wurtzite CdTe [No. 186], uniaxial [0001] strain of -0.5% by CHGNet 0.3.0 (machine-learned potential) → E$_{strain}$ 0.056 meV atom⁻¹, tension-positive uniaxial stress -0.085 GPa
MgSe [No. 136], +2.25% [001]/[110] shear strain by r²SCAN → E$_{strain}$ 0.639 meV atom⁻¹, shear stress 0.336 GPa
In$_{5}$Ga$_{3}$Se$_{7}$S [No. 156], (0001) plane strained biaxially by +2.4% by MACE-MPA-0+D3(BJ) (machine-learned potential) → E$_{strain}$ 9.065 meV atom⁻¹, average in-plane stress (σ$_{xx}$ + σ$_{yy}$)/2 (tensile > 0) 2.074 GPa
R-Nb$_{2}$O$_{5}$, +5.4% [010]/[001] shear strain by r²SCAN → E$_{strain}$ 6.793 meV atom⁻¹, shear stress 2.876 GPa